Computed values

TiFeRhAl (F-43m), temperature: 300, bands: hse06, carriers: electrons, doping: 19
functional: r2SCAN's bands fitted to HSE06's (with spin-orbit coupling)
band gap used in the calculation (HSE06 with spin-orbit coupling): 1.28 eV

Ag4MgCdGe2Te8 (P-4), temperature: 900, bands: hse06, carriers: holes, doping: 19
functional: r2SCAN's bands fitted to HSE06's (with spin-orbit coupling)
band gap used in the calculation (HSE06 with spin-orbit coupling): 0.74 eV

chalcopyrite CdSnP2 (I-42d)
functional: r2SCAN's bands fitted to HSE06's (with spin-orbit coupling)
band gap used in the calculation (HSE06 with spin-orbit coupling): 1.19 eV

GaAlSb2 (R3m)
functional: r2SCAN's bands fitted to HSE06's (with spin-orbit coupling)
band gap used in the calculation (HSE06 with spin-orbit coupling): 0.76 eV

LiNbTcBi (F-43m), temperature: 300, bands: hse06, carriers: holes, doping: 19
functional: r2SCAN's bands fitted to HSE06's (with spin-orbit coupling)
band gap used in the calculation (HSE06 with spin-orbit coupling): 0.52 eV

AuInGeTe4 (I-4), temperature: 900, bands: hse06, carriers: electrons, doping: 19
functional: r2SCAN's bands fitted to HSE06's (with spin-orbit coupling)
band gap used in the calculation (HSE06 with spin-orbit coupling): 0.77 eV

AgGaO2 (Pna2_1), temperature: 300, bands: hse06, carriers: holes, doping: 19
functional: r2SCAN's bands fitted to HSE06's (with spin-orbit coupling)
band gap used in the calculation (HSE06 with spin-orbit coupling): 1.78 eV

SnAs2 (Pbam), temperature: 300, bands: hse06, carriers: electrons, doping: 19
functional: r2SCAN's bands fitted to HSE06's (with spin-orbit coupling)
band gap used in the calculation (HSE06 with spin-orbit coupling): 0.88 eV

HgMo3S6 (P6_322), temperature: 900, bands: hse06, carriers: holes, doping: 19
functional: r2SCAN's bands fitted to HSE06's (with spin-orbit coupling)
band gap used in the calculation (HSE06 with spin-orbit coupling): 1.26 eV

half-Heusler TiPtGe
functional: r2SCAN's bands fitted to HSE06's (with spin-orbit coupling)
band gap used in the calculation (HSE06 with spin-orbit coupling): 1.52 eV

Sr2GaGeP (P21/m)
functional: r2SCAN's bands fitted to HSE06's (with spin-orbit coupling)
band gap used in the calculation (HSE06 with spin-orbit coupling): 0.43 eV

Ag2MgSiTe4 (I-4)
functional: r2SCAN's bands fitted to HSE06's (with spin-orbit coupling)
band gap used in the calculation (HSE06 with spin-orbit coupling): 1.59 eV

CdAs2 (Pna2_1), temperature: 300, bands: hse06, carriers: holes, doping: 19
functional: r2SCAN's bands fitted to HSE06's (with spin-orbit coupling)
band gap used in the calculation (HSE06 with spin-orbit coupling): 1.65 eV

MgCd2Te3 (Cc)
functional: r2SCAN's bands fitted to HSE06's (with spin-orbit coupling)
band gap used in the calculation (HSE06 with spin-orbit coupling): 1.86 eV